formula & symmetry & system & method & 50% thermal conductivity accumulation frequency at 100 nm grain size [1/cm] & 90% thermal conductivity accumulation frequency at 100 nm grain size [1/cm] \\
\hline
NaGe$_2$N$_3$ & Cmc2$_1$, No. 36 & temp. 300 K & DFT-r2SCAN & 118 & 261 \\
Ga$_2$SeS$_2$ & I4$_1$md, No. 109 & temp. 600 K & r2SCAN+rVV10 & 40 & 189 \\
ordered Mg$_{0.4}$Cd$_{0.2}$Zn$_{0.4}$Te & I-4m2, No. 119 & temp. 300 K & r2SCAN+rVV10 & 47 & 91 \\
MgHfNi$_2$Bi$_2$ & I-42d, No. 122 & temp. 300 K & DFT-r2SCAN & 59 & 109 \\